Simulation summary

LaAuSe₂ (C2/m), -2% (001) biaxial strain | GGA-PBEsol | energy relative to the unstrained cell 3.572 meV/atom | mean in-plane stress, positive in tension -1.002 GPa
Y₃SbO₇ (P1̄), at T = 600 K | r²SCAN | lattice thermal conductivity 2.5 W/(m K) | isotopically pure lattice thermal conductivity 2.5 W/(m K) | lattice thermal conductivity in 100 nm grains 2.0 W/(m K) | lattice thermal diffusivity 0.85 mm²/s | isochoric heat capacity 2.91 MJ/(m³ K) | heat capacity weighted anharmonic linewidth percent of frequency 5.5
SrPdZnGa₂ (I4̄m2) | r²SCAN | plasma frequency 5.43 eV | rms Fermi velocity 6.40 ×10⁵ m/s | resistivity times mean free path 12.2 ×10⁻¹⁶ Ω m² | lowest plasma frequency 5.40 eV | highest plasma frequency 5.50 eV | resistivity times mean free path along best axis 11.6 ×10⁻¹⁶ Ω m²
Sb₂O₃ (antimony trioxide) (P2₁2₁2₁) | r2SCAN shifted to the HSE06 gap | onset of direct absorption at 1 per μm 3.89 eV | computed onset above band gap 0.34 eV | onset of direct absorption at 10 per μm 4.16 eV | direct absorption at 589 nm 0.00 per μm | efficiency of an ideal solar cell 0.5 μm thick by direct absorption 0.2 %
Mn₂AuS₄ (Fd3̄m) | r²SCAN | colour CIELAB (L*) 67 | colour CIELAB (a*) -4 | colour CIELAB (b*) 3 | colour CIELAB (C*) 5
SiP₂O₇ (silicon pyrophosphate) (P2₁/c), neutral oxygen vacancy (V(O)) (site 2 of 4), cell size N_atoms = 40 | HISS | computed widest gap near the Fermi level 6.512 eV | computed gap between filled and empty levels 6.512 eV
ThGeSe (I4/mmm) | r²SCAN | states at the Fermi level per eV per atom of its element (Th 6d) 0.14 | states at the Fermi level per eV per atom of its element (Th 5f) 0.11 | states at the Fermi level per eV per atom of its element (Ge 4s) 0.029 | states at the Fermi level per eV per atom of its element (Ge 4p) 0.17 | states at the Fermi level per eV per atom of its element (Se 4p) 0.025
SrNb₂F₁₁ (Ibam) | r²SCAN | percent change of axes for 1 percent of volume (a) 0.15 | percent change of axes for 1 percent of volume (b) 0.12 | percent change of axes for 1 percent of volume (c) 0.73
C₁₄H₉NOS (P2₁) | HSE | computed band gap 3.44 eV
Bi₂MgS₄ (C2/m) | r2SCAN with spin–orbit coupling | undoped Seebeck coefficient with scattering by density of states (900 K) -488 μV/K
Ca₂NiRhO₆ (C2/m) | r2SCAN+U | bulk over shear modulus 3.09 | longitudinal sound speed 6.56 km/s | transverse sound speed 3.12 km/s | mean sound speed 3.51 km/s | Debye temperature 466 K | minimum lattice thermal conductivity 1.4 W/(m K)
Y₄SnTe₃ (Cmmm) | r2SCAN+rVV10 | formation energy -1.46 eV/atom
MgZn₆Ga₆ (Immm) | r²SCAN | resistivity times mean free path along worst axis 14.4 ×10⁻¹⁶ Ω m²
FePdPt₂O₆ (Cmmm), at T = 300 K | r2SCAN+U | median speed (heat carriers along the best direction) 2.7 km/s | median lifetime (heat carriers along the best direction) 25 ps
MnNiPt3 (Cmcm) | r²SCAN | plasma frequency 3.87 eV | rms Fermi velocity 3.43 ×10⁵ m/s | resistivity times mean free path 13.8 ×10⁻¹⁶ Ω m² | lowest plasma frequency 2.49 eV | highest plasma frequency 4.45 eV | resistivity times mean free path along best axis 10.6 ×10⁻¹⁶ Ω m²
RbSnCl₃ (rubidium tin trichloride) (P2₁/m) | PBEsol+D3 | mean electron effective mass 2.78 m_e